{"compound": "La2Sc2Sb2P", "space_group": "I4/mmm", "method": "r²SCAN+rVV10", "D(E_F) [per eV per atom]": 0.80}
{"compound": "La₄RhPt₃", "space_group": "Pmm2", "method": "DFT-r2SCAN", "D(E_F) [per eV per atom]": 0.67}
{"compound": "Hf₃CPN", "space_group": "P3̄m1", "method": "DFT-r2SCAN", "D(E_F) [per eV per atom]": 0.24}
{"compound": "La3NiPt3", "space_group": "Imm2", "method": "DFT-r2SCAN", "D(E_F) [per eV per atom]": 0.74}
{"compound": "BaAg₃Ga₂", "space_group": "C2/m", "method": "DFT-r2SCAN", "D(E_F) [per eV per atom]": 0.49}
{"compound": "Pu2C3-type Gd₂C₃", "method": "DFT-r2SCAN", "D(E_F) [per eV per atom]": 0.13}
{"compound": "NiRuGaAl", "space_group": "F4̄3m", "method": "DFT-r2SCAN", "D(E_F) [per eV per atom]": 0.42}
{"compound": "LaRh₃SnB", "space_group": "Cmcm", "method": "DFT-r2SCAN", "D(E_F) [per eV per atom]": 0.36}
{"compound": "Rb₄UNp₃S₈", "space_group": "R3̄m", "method": "r²SCAN+rVV10", "D(E_F) [per eV per atom]": 0.049}
{"compound": "Ba₃Al₂Ge₂", "space_group": "Immm", "method": "DFT-r2SCAN", "D(E_F) [per eV per atom]": 0.37}
{"compound": "Sr₃MgPt₈", "space_group": "R3m", "method": "DFT-r2SCAN", "D(E_F) [per eV per atom]": 0.54}
{"compound": "Sr₅ZnGa₄", "space_group": "P4/mmm", "method": "DFT-r2SCAN", "D(E_F) [per eV per atom]": 0.55}
{"compound": "La₂MgGa₇", "space_group": "P4̄m2", "method": "DFT-r2SCAN", "D(E_F) [per eV per atom]": 0.48}
{"compound": "Ni₃Se₈", "space_group": "R3̄", "method": "DFT-r2SCAN", "D(E_F) [per eV per atom]": 0.38}
{"compound": "CaMgSi₂", "space_group": "Pnma", "method": "DFT-r2SCAN", "D(E_F) [per eV per atom]": 0.12}
{"compound": "Ti8N5", "space_group": "P-4m2", "method": "DFT-r2SCAN", "D(E_F) [per eV per atom]": 0.49}
{"compound": "Nb₆W₅Al", "space_group": "Immm", "method": "DFT-r2SCAN", "D(E_F) [per eV per atom]": 0.57}
{"compound": "Ag₂NbVS₄", "space_group": "P6̄m2", "method": "DFT-r2SCAN", "D(E_F) [per eV per atom]": 0.062}
{"compound": "La₄YMg₅", "space_group": "P4/mmm", "method": "DFT-r2SCAN", "D(E_F) [per eV per atom]": 1.00}
{"compound": "Ca2Ag3Ga2", "space_group": "C2/m", "method": "DFT-r2SCAN", "D(E_F) [per eV per atom]": 0.41}
{"compound": "Ba₄GaBi₄", "space_group": "P4₂/nmc", "method": "r²SCAN+rVV10", "D(E_F) [per eV per atom]": 0.52}
{"compound": "Nb₂Pd₃Cu", "space_group": "P4/mmm", "method": "DFT-r2SCAN", "D(E_F) [per eV per atom]": 0.74}
{"compound": "Ta4Pd3Se16", "space_group": "C2/m", "method": "r²SCAN+rVV10", "D(E_F) [per eV per atom]": 0.22}
{"compound": "Sr2InBi5", "space_group": "I4/mmm", "method": "r²SCAN+rVV10", "D(E_F) [per eV per atom]": 0.57}